Ge3 Pb1 Ru4 [R3]
functional: PBEsol
volume of the conventional unit cell (hexagonal axes, Z = 3): 365.5 Å³

Ca4 Ge3 Mg4 Si1 [I4mm]
functional: SevenNet-0 (machine-learned potential)
conventional cell volume: 570.2 Å³
number of atoms in the cell: 24

ceria (cerium dioxide) [Fm-3m]
functional: HSE06
unit-cell volume (Z = 4): 157.0 Å³

Fe2 K1 S3 [Cmcm]
functional: r2SCAN
unit cell volume (24 atoms): 552.2 Å³